Formula & Space group & Method & Result \\
\hline
zirconium oxysulfide & No. 62 & r2SCAN+rVV10 & volume of the unit cell (Z = 4) 201.1 Å³ \\
SrCdAlF7 & No. 13 & r2SCAN & unit cell volume 500.0 Å³; number of atoms in the cell 40 \\
AuPd & I41/amd & LAK & unit cell volume (8 atoms) 141.8 Å³ \\
Tm2CdS4 & No. 227 & MS2 & conventional cell volume (56 atoms) 1362 Å³; volume per atom 24.32 Å³ \\
lithium aluminum selenide & No. 160 & SevenNet-0 (machine-learned potential) & conventional cell volume (hexagonal axes) 283.7 Å³; number of atoms in the cell 12 \\
B14Se5 & No. 11 & r2SCAN+rVV10 & unit cell volume 489.4 Å³; number of formula units Z 2 \\
K2AgLuCl6 & No. 225 & r2SCAN & unit-cell volume 1155 Å³; number of atoms in the cell 40 \\
ordered Sn0.25Si0.5Ge0.25O2 & No. 1 & PBEsol & unit-cell volume 185.4 Å³; number of atoms in the cell 12 \\
AgNaO & P4/mmm & SevenNet-0 (machine-learned potential) & conventional cell volume 48.78 Å³; number of atoms in the cell 3 \\
Cs3In3P2 & No. 166 & PBEsol & conventional cell volume (hexagonal axes, 24 atoms) 766.5 Å³; volume per atom 31.94 Å³ \\
Pt5AlGe & No. 123 & PET-OMat-S (machine-learned potential) & cell volume V 111.7 Å³; number of atoms in the cell 7 \\
LiV4O8 & No. 119 & r2SCAN+U & unit cell volume 281.1 Å³; number of formula units Z 2 \\
K2Hg2AsSb & No. 156 & r2SCAN & volume of the conventional unit cell 193.8 Å³; number of formula units Z 1 \\
InAl4N3As2 & No. 160 & PBEsol & conventional cell volume (hexagonal axes, Z = 3) 470.4 Å³ \\
In4GaAs4Sb & No. 8 & MACE-MPA-0+D3(BJ) (machine-learned potential) & unit cell volume 572.4 Å³; number of formula units Z 2; volume per atom 28.62 Å³ \\
RbTaF6 & R-3 & r2SCAN & volume of the unit cell (hexagonal axes, 24 atoms) 389.0 Å³ \\
CaCdO2 & No. 123 & MACE-MPA-0 (machine-learned potential) & unit-cell volume (4 atoms) 58.53 Å³; volume per atom 14.63 Å³ \\
Cs4SnSiP4 & C2 & r2SCAN+rVV10 & unit cell volume (20 atoms) 684.4 Å³ \\
BaTi2HfO6 & No. 121 & SevenNet-0 (machine-learned potential) & conventional cell volume (20 atoms) 241.9 Å³ \\
La3Co13B2 & No. 191 & r2SCAN & conventional cell volume 243.2 Å³; number of formula units Z 1; volume per atom 13.51 Å³ \\
TaW3Ru2 & Cmm2 & SOGGA & conventional cell volume (Z = 2) 182.6 Å³ \\
Sc3VH11 & No. 123 & r2SCAN & volume of the conventional unit cell 101.7 Å³; number of formula units Z 1; volume per atom 6.780 Å³ \\
Sc2VFeO6 & No. 14 & r2SCAN & cell volume (20 atoms) 205.3 Å³ \\
Pd4Sn & P2/m & MACE-MPA-0 (machine-learned potential) & unit-cell volume 89.71 Å³; number of atoms in the cell 5 \\